Calculated properties

1. amorphous In74Zn26 oxide: r2SCAN+rVV10 (remark: a learned potential made the glass; this method failed its lab check; its conductivities tend to be low) kAF (T = 100 K) 0.457 W/m-K, kAF (T = 150 K) 0.595 W/m-K, kAF (T = 200 K) 0.688 W/m-K, kAF (T = 250 K) 0.751 W/m-K, kAF (T = 400 K) 0.844 W/m-K, kAF (T = 500 K) 0.871 W/m-K
2. amorphous Ge37S50Se13: r2SCAN+rVV10 (remark: a learned potential made the glass; this method failed its lab check; its conductivities tend to be low) kAF (T = 600 K) 0.221 W/m-K
3. amorphous Al72Ta28 oxide: r2SCAN+rVV10 (remark: a learned potential made the glass; this method failed its lab check; its conductivities tend to be low) kAF (T = 100 K) 0.396 W/m-K, kAF (T = 150 K) 0.591 W/m-K, kAF (T = 200 K) 0.739 W/m-K, kAF (T = 250 K) 0.848 W/m-K, kAF (T = 400 K) 1.04 W/m-K, kAF (T = 500 K) 1.10 W/m-K
4. amorphous Zr80Mg12Sr8 oxynitride with 6% N: r2SCAN+rVV10 (remark: a learned potential made the glass; this method failed its lab check; its conductivities tend to be low) kAF (T = 600 K) 1.15 W/m-K
5. amorphous Si51Al38P11 oxide: r2SCAN+rVV10 (remark: a learned potential made the glass; this method failed its lab check; its conductivities tend to be low) kAF (T = 600 K) 1.16 W/m-K
6. melt-quenched amorphous 48.5HfO₂-21.2Ta₂O₅-30.3BaO (mol%): r2SCAN+rVV10 (remark: a learned potential made the glass; this method failed its lab check; its conductivities tend to be low) kAF (T = 100 K) 0.323 W/m-K, kAF (T = 150 K) 0.419 W/m-K, kAF (T = 200 K) 0.492 W/m-K, kAF (T = 250 K) 0.546 W/m-K, kAF (T = 400 K) 0.636 W/m-K, kAF (T = 500 K) 0.664 W/m-K
7. amorphous La54Hf24Al22 oxynitride with 48% N: r2SCAN+rVV10 (remark: a learned potential made the glass; this method failed its lab check; its conductivities tend to be low) kAF (T = 600 K) 0.821 W/m-K
8. amorphous N38H32Si30 at 2.522 g/cm³: r2SCAN+rVV10 (remark: a learned potential made the glass; this method failed its lab check; its conductivities tend to be low) kAF (T = 100 K) 0.401 W/m-K, kAF (T = 150 K) 0.618 W/m-K, kAF (T = 200 K) 0.782 W/m-K, kAF (T = 250 K) 0.907 W/m-K, kAF (T = 400 K) 1.14 W/m-K, kAF (T = 500 K) 1.22 W/m-K
9. amorphous Ge37Si18Se45: r2SCAN+rVV10 (remark: a learned potential made the glass; this method failed its lab check; its conductivities tend to be low) kAF (T = 100 K) 0.172 W/m-K, kAF (T = 150 K) 0.187 W/m-K, kAF (T = 200 K) 0.193 W/m-K, kAF (T = 250 K) 0.197 W/m-K, kAF (T = 400 K) 0.201 W/m-K, kAF (T = 500 K) 0.202 W/m-K
10. melt-quenched amorphous Si₄₇N₄₃O₁₀ (2.877 g/cc): r2SCAN+rVV10 (remark: a learned potential made the glass; this method failed its lab check; its conductivities tend to be low) kAF (T = 600 K) 1.48 W/m-K
11. amorphous Zn64Sn36 oxide: r2SCAN+rVV10 (remark: a learned potential made the glass; this method failed its lab check; its conductivities tend to be low) kAF (T = 100 K) 0.461 W/m-K, kAF (T = 150 K) 0.605 W/m-K, kAF (T = 200 K) 0.703 W/m-K, kAF (T = 250 K) 0.770 W/m-K, kAF (T = 400 K) 0.871 W/m-K, kAF (T = 500 K) 0.901 W/m-K
12. melt-quenched amorphous Sb₄₀Ge₆Te₅₄: r2SCAN+rVV10 (remark: a learned potential made the glass; this method failed its lab check; its conductivities tend to be low) kAF (T = 100 K) 0.142 W/m-K, kAF (T = 150 K) 0.148 W/m-K, kAF (T = 200 K) 0.150 W/m-K, kAF (T = 250 K) 0.152 W/m-K, kAF (T = 400 K) 0.153 W/m-K, kAF (T = 500 K) 0.153 W/m-K